Computed values

| Crystal | Symmetry | Theory | Remark | Result |
|---|---|---|---|---|
| rhombohedral ordered AlP$_{0.5}$As$_{0.5}$ | R$\bar{3}$m | r2SCAN | - | unit-cell volume (hexagonal axes, 24 atoms) 538.0 Å³ |
| orthorhombic CsScSnSe$_4$ | Pmma | r²SCAN+rVV10 | - | volume of the unit cell (14 atoms) 453.0 Å³ |
| GeSiAs2 | Pnma | r²SCAN+rVV10 | - | conventional cell volume 378.2 Å³; number of atoms in the cell 16 |
| L12-ordered CoPd$_3$ | - | MEAM (force field) | - | unit-cell volume (4 atoms) 54.49 Å³ |
| trigonal WMoS$_2$Te$_2$ | P$\bar{3}$m1 | rev-vdW-DF2 | - | cell volume V 258.0 Å³; number of atoms in the cell 12; volume per atom 21.50 Å³ |
| Sr2Ir2Sn | C2/c | PBEsol | - | volume of the unit cell (20 atoms) 482.3 Å³ |
| tetragonal Cs$_4$BiSbCl$_{12}$ | I4$_1$/amd | r²SCAN+rVV10 | - | unit cell volume (72 atoms) 2235 Å³ |
| monoclinic NaAlTi$_3$O$_8$ | Cm | r2SCAN | - | volume of the conventional unit cell 279.2 Å³; number of formula units Z 2 |
| orthorhombic Al(SCN)Cl$_2$ | Pmc2$_1$ | r²SCAN+rVV10 | - | volume of the conventional unit cell (12 atoms) 226.2 Å³ |
| monoclinic Zn$_2$GeSiN$_4$ | Pc | PET-MAD-S 1.6 (machine-learned potential) | - | cell volume 172.8 Å³; number of formula units Z 2 |
| α-molybdenum disilicide | I4/mmm | PBEsol | - | cell volume (6 atoms) 79.49 Å³ |
| Nb2O5 | C2/m | PBE | doubtful | unit cell volume 254.4 Å³; number of formula units Z 2 |
| cubic disilicon carbide | Fd$\bar{3}$m | PET-OMat-S (machine-learned potential) | - | unit cell volume 542.4 Å³; number of atoms in the cell 48 |
| rhombohedral Mn$_3$CuC | R$\bar{3}$m | PET-OMat-S (machine-learned potential) | - | conventional cell volume (hexagonal axes) 171.2 Å³; number of atoms in the cell 15 |
| orthorhombic Sn$_2$SiGeO$_8$ | Immm | PBE | - | unit cell volume (24 atoms) 255.7 Å³ |
| Sn4Zn4Te3Se5 | Cm | r²SCAN+rVV10 | - | cell volume V 908.3 Å³; number of atoms in the cell 32; volume per atom 28.38 Å³ |